Simulation summary

crystal & symmetry & case & method & remark & result \\
\hline
NbVW4 & P4/mmm & - & r²SCAN & - & EFG Vzz (Nb) 1.70 ×10²¹ V/m²; (Vxx − Vyy)/Vzz at the Nb site 0.00; absolute value of the nuclear quadrupole coupling constant of niobium 13.2 MHz; highest zero-field quadrupole resonance frequency of the Nb nuclei 2.20 MHz; EFG Vzz (V) -0.32 ×10²¹ V/m²; (Vxx − Vyy)/Vzz at the V site 0.00 \\
intermetallic NbMnNi4 & C2/m & - & r²SCAN & - & plasma frequency ωp 2.82 eV; RMS Fermi velocity 2.75 ×10⁵ m/s; resistivity–mean free path product (ρλ) 18.5 ×10⁻¹⁶ Ω m²; ωp,min 1.99 eV; maximum plasma energy ħω_p 3.71 eV; ρλ product along the best axis 10.1 ×10⁻¹⁶ Ω m² \\
cesium thallium molybdenum bromide CsTl2MoBr8 & P2/m & - & r²SCAN+U+rVV10 & - & nearest-neighbour bond length d(Mo–Br) 2.59 Å; nearest-neighbour bond length d(Tl–Br) 3.00 Å; nearest-neighbour bond length d(Cs–Br) 3.50 Å \\
Mg2Ge2As3P & C2 & holes & HSE06 + SOC & - & max. power factor/τ (Seebeck magnitude ≥ 100 μV/K, T = 300 K) 7.2 ×10¹⁰ W/(m K² s) \\
cubanite (CuFe2S3) & Pnma & - & r²SCAN and HSE06 & - & optical permittivity ε_opt 10.5; ionic dielectric constant ε_ion 2.03; index of refraction 3.25; optical anisotropy Δn 0.390; normal-incidence reflectance below the band gap 0.280; electronic polarizability 20.0 Å³ per formula unit \\
Li4Ba3Bi4 & Immm & (011) surface, ending in LiBa over Bi & r²SCAN+rVV10 & - & mean in-plane tensile surface stress 0.5 N/m \\
lanthanum nickel boride LaNi5B2 & Immm & - & r²SCAN & - & 2p-projected electron count per B site in the occupied bands 2.7; centre of gravity of the occupied B 2p states with respect to the Fermi energy -4.14 eV \\
CsBaMn2I8 & P-3 & - & r²SCAN+U+rVV10 & - & Js 0.19 T; spin polarisation at the Fermi level 100 % \\
intermetallic Zr2Al & Cmcm & - & r²SCAN & - & imaginary part of the interband dielectric function at 3 eV 15; imaginary part of the interband dielectric function at 5 eV 8.0 \\
sodium strontium phosphide NaSrP & P-62m & - & r²SCAN+rVV10 & without LO-TO splitting & maximum zone-center phonon frequency (no LO-TO splitting) 252 cm^-1 \\
hafnium molybdate & P-3m1 & (0001)-plane biaxial strain: -3.6% & HSE06+BSE & - & binding energy Eb of the lowest-energy direct exciton 1.351 eV; spectral position of the lowest-energy bright exciton 3.638 eV; RI at 589 nm (incl. excitons) 2.044 \\
Pt2Se & P21/m & - & r²SCAN+rVV10 & the magnetic order is undecided & maximum on-site magnetic moment 0.24 Bohr magnetons; Js 0.03 T; Fermi-level spin polarization magnitude 6 %; energy advantage of parallel spin alignment over the best alternative arrangement 0.0 meV per magnetic atom \\